PBEsol+DMFT at 600 K with a fixed double counting, paramagnetic run on scandium chromium carbide Sc3CrC4 (Immm, orthorhombic), double counting: fixed, bands: pbesol, kelvin: 600 finished: band gap of the paramagnetic state from DMFT = 0.0 eV, maximum single-axis long-lived local moment of the paramagnetic phase from DMFT = 1.52 μ_B, largest equal-time local moment along one axis in DMFT = 2.39 μ_B
r²SCAN+DMFT at 600 K with a fixed double counting, paramagnetic run on intermetallic Ti4CuBi2 (I4/mcm, tetragonal) finished: band gap of the paramagnetic state from DMFT = 0.0 eV, m*/m_DFT from DMFT = 1.43, γ per formula unit (DMFT) = 36.1 mJ/(mol K²), largest equal-time local moment along one axis in DMFT = 1.68 μ_B, maximum single-axis long-lived local moment of the paramagnetic phase from DMFT = 0.42 μ_B
r²SCAN+DMFT at 600 K with a fixed double counting, paramagnetic run on intermetallic Hf2Mn3Al (R-3m, rhombohedral), double counting: fixed, kelvin: 600 finished: band gap of the paramagnetic state from DMFT = 0.0 eV, largest equal-time local moment along one axis in DMFT = 2.22 μ_B
PBEsol+DMFT at 600 K with a fixed double counting, paramagnetic run on thorium nickel germanide ThNi2Ge2 (I4/mmm, tetragonal) finished: band gap of the paramagnetic state from DMFT = 0.0 eV, m*/m_DFT from DMFT = 1.19, γ per formula unit (DMFT) = 6.9 mJ/(mol K²), largest equal-time local moment along one axis in DMFT = 0.99 μ_B, maximum single-axis long-lived local moment of the paramagnetic phase from DMFT = 0.10 μ_B